Simulation summary

compound & symmetry & system & theory & width of the defect's emission band at half its height, at 300 K [eV] & defect's Huang-Rhys factor \\
\hline
As$_{4}$In$_{2}$MgSn & I-42m & Co on the Sn site & the study of a defect (r2SCAN+rVV10, along one configuration coordinate) & 0.20 & 6.2 \\